Task: estimate the GGA-PBE result for HgCdZnTe3 (P3m1).
Answer: volume of the unit cell 204.9 Å³ and number of atoms in the cell 6

Task: estimate the r²SCAN result for InNi2Y2 (P4/mbm).
Answer: volume of the unit cell (Z = 2) 198.8 Å³